Compound & Space group & Theory & Unit cell volume (Z = 2) [Å³] \\
\hline
InBNAs & Amm2, No. 38 & rev-vdW-DF2 & 158.2 \\